{"compound": "phosphorene on ZrNI", "method": "r²SCAN+rVV10 with HSE06 band edges", "ΔE_c (phosphorene relative to ZrNI) [eV]": 0.404}
{"compound": "C8H8OS2", "space_group": "P21", "method": "r²SCAN+rVV10 shifted to the HSE06 gap", "index of refraction along b at a wavelength of 589 nm": 1.80, "refractive index (589 nm, nearly ⊥ bc plane)": 1.93, "principal refractive index at 589 nm (axis inclined 5° to c)": 2.05}
{"compound": "BaCuSeF", "space_group": "P4/nmm", "system": "fluorine vacancy defect", "method": "r²SCAN with HSE06 band edges", "photoluminescence linewidth at 300 K for recombination of a valence-band hole with the defect in charge state 0 [eV]": 0.40}
{"compound": "Bi₂TaNbO₈", "space_group": "P2", "system": "1 + 1 superlattice", "method": "MACE-MPA-0 (machine-learned potential)", "volume [Å³/atom]": 13.9}
{"compound": "Zn3WN4", "space_group": "Pmn21", "system": "holes", "method": "HSE06 + spin-orbit coupling", "900 K Seebeck coefficient when doped to 1e+18 carriers per cubic centimeter [μV/K]": 725, "900 K Seebeck coefficient when doped to 1e+19 carriers per cubic centimeter [μV/K]": 527, "900 K Seebeck coefficient when doped to 1e+20 carriers per cubic centimeter [μV/K]": 334, "900 K Seebeck coefficient when doped to 1e+21 carriers per cubic centimeter [μV/K]": 168}
{"compound": "Zr3Pd4Bi4", "space_group": "I-42m", "method": "r²SCAN", "net magnetization [μB/atom]": 0.00}
{"compound": "wurtzite ZnO", "space_group": "P63mc", "system": "interstitial O", "method": "r²SCAN with HSE06 band edges", "remark": "further charges may be stable", "photoluminescence linewidth at 300 K for recombination of a valence-band hole with the defect in charge state -2 [eV]": 0.47}
{"compound": "Y₂PSe", "space_group": "I4₁/amd", "method": "r²SCAN", "interband imaginary permittivity ε″ at 3 eV": 4.2, "interband imaginary permittivity ε″ at 5 eV": 7.8}
{"compound": "Hg₃VO₂F₆", "space_group": "C2/m", "method": "r²SCAN+U+rVV10", "abs(m_spin) on V (SOC) [Bohr magnetons]": 0.79, "total spin magnetic moment with spin-orbit coupling [μB per formula unit]": 1.00}
{"compound": "La2YCo2B2N3", "space_group": "I4/mmm", "method": "r²SCAN", "absorption cross section per particle volume (C_abs/V) for a small sphere immersed in water, 400 to 700 nm [μm²/μm³]": 17, "absorption cross section per particle volume (C_abs/V) for a small sphere immersed in water, 700 to 1350 nm [μm²/μm³]": 5.5}
{"compound": "CdAgZn", "space_group": "P6̄m2", "method": "AM05", "density of states within about 0.2 eV of the Fermi energy [states/eV per atom]": 0.222, "average v_F [10⁵ m/s]": 11.90}
{"compound": "Ba₂Ca₂As₂O", "space_group": "I4/mmm", "method": "HSE06", "theoretical band gap [eV]": 1.08}
{"compound": "Ba3WO6", "space_group": "P21/c", "method": "r²SCAN", "total (electronic + ionic) dielectric constant": 27.3}
{"compound": "LiInMo₃O₈", "space_group": "P3m1", "system": "lithium vacancy defect", "method": "HSE06", "remark": "further charges may be stable", "acceptor ionization energy (0/1-) [eV]": 0.78, "E_CBM - E(0/1-) [eV]": 1.90}
{"compound": "Ba₆SiGeO₂", "space_group": "P4/mmm", "method": "HSE06", "formation energy [eV per atom]": -1.30}
{"compound": "holmium gallium garnet (HoGG)", "method": "r²SCAN shifted to the HSE06 gap", "remark": "4f levels left out", "n_∞": 1.89, "electronic contribution to the dielectric constant": 3.58, "589 nm refractive index": 1.92, "V_d": 49, "direct optical absorption onset E_onset at 1 μm⁻¹ [eV]": 5.32, "theoretical absorption edge offset above E_g [eV]": 0.00}
{"compound": "brannerite-type zinc metavanadate", "system": "+2% uniaxial strain along [001]", "method": "vdW-DF-cx", "direction-averaged hole mass m_h (harmonic mean) [m_e]": 1.312}
{"compound": "Y4Pd5Pt", "space_group": "C2/m", "method": "r²SCAN", "spectral extent of optical hyperbolicity [eV]": 0.00, "average interband dielectric loss factor ε″ over the 800–2500 nm band": 37}
{"compound": "Tl₂(IO₃)₃", "space_group": "P1̄", "method": "r²SCAN", "theoretical spin-orbit-corrected direct band-gap energy [eV]": 2.36}
{"compound": "Zr₄Mn₃Fe₃CoRu", "space_group": "P3m1", "system": "(011̄2) surface plane", "method": "r²SCAN", "specific surface energy [J m-2]": 2.28}
{"compound": "MgHgZn2S4", "space_group": "I-42m", "system": "F on S's site", "method": "r²SCAN with HSE06 band edges", "E(1+/1-) - E_VBM [eV]": 1.91, "E_CBM - E(1+/1-) [eV]": 0.77}
{"compound": "Ti₂Ga", "space_group": "Cmcm", "method": "TASK", "density of states within about 0.4 eV of the Fermi energy [states/eV per atom]": 0.821}
{"compound": "BiMgSc₂O₆", "space_group": "R3", "method": "r²SCAN", "band-gap shift per unit pressure [meV/GPa]": 1.1, "theoretical band-gap deformation potential dE_g/d ln V [eV]": -0.16, "theoretical a_V (lowest direct gap) [eV]": -0.16, "log-log slope of magnetic moment versus volume": 0.41, "bulk modulus (K) [GPa]": 149}
{"compound": "fluorite-type cobalt disilicide", "space_group": "Fm3̄m", "method": "r²SCAN", "elongation of the equilibrium crystal habit": 1, "equilibrium morphology flatness": 1, "area fraction of the dominant facet family in the Wulff shape [%]": 62, "surface energy weighted by Wulff facet area fractions [J m-2]": 1.77, "formation energy ΔE_f for a 5 nm crystallite [eV per atom]": -0.219, "Wulff shape sphericity Ψ": 0.91}